{"formula": "Sn3As4", "sg": "P-43m", "xc": "r2SCAN", "volume of the unit cell (7 atoms) [Å³]": 196.6}
{"formula": "Ba3Be3As2PH3", "sg": "R3", "xc": "revTPSS", "unit cell volume (hexagonal axes) [Å³]": 643.7, "number of atoms in the cell": 36}
{"formula": "rhombohedral LaAlO3", "sg": "R-3c", "xc": "PET-OMat-S (machine-learned potential)", "unit cell volume (hexagonal axes, 30 atoms) [Å³]": 334.2, "volume per atom [Å³]": 11.14}
{"formula": "CsVF3", "sg": "R-3m", "xc": "r2SCAN+U", "unit cell volume (hexagonal axes, Z = 12) [Å³]": 1004}
{"formula": "ScLaPt2Al2", "sg": "P-3m1", "xc": "vdW-DF3-opt1", "unit cell volume [Å³]": 118.7, "number of formula units Z": 1}
{"formula": "Sm2O2S (samarium oxysulfide)", "sg": "P-3m1", "xc": "PBEsol", "unit cell volume (Z = 1) [Å³]": 84.59}
{"formula": "Ni3N", "sg": "P6322", "xc": "SevenNet-0 (machine-learned potential)", "volume of the conventional unit cell [Å³]": 78.95, "number of atoms in the cell": 8, "volume per atom [Å³]": 9.869}
{"formula": "WMoSiGe3", "sg": "Amm2", "xc": "SevenNet-l3i5 (machine-learned potential)", "conventional cell volume [Å³]": 179.2, "number of atoms in the cell": 12}
{"formula": "NiTe2 (nickel ditelluride)", "sg": "Pnnm", "xc": "r2SCAN", "cell volume V [Å³]": 136.7, "number of formula units Z": 2, "volume per atom [Å³]": 22.78}
{"formula": "cubic cadmium telluride", "sg": "F-43m", "xc": "RPBE", "cell volume V [Å³]": 303.1, "number of formula units Z": 4, "volume per atom [Å³]": 37.89}
{"formula": "TaV4Ni", "sg": "Cmmm", "xc": "r2SCAN", "volume of the unit cell (Z = 2) [Å³]": 163.3}
{"formula": "TaCuGe", "sg": "Pnma", "xc": "PET-OMAD-S (machine-learned potential)", "cell volume V (12 atoms) [Å³]": 172.7}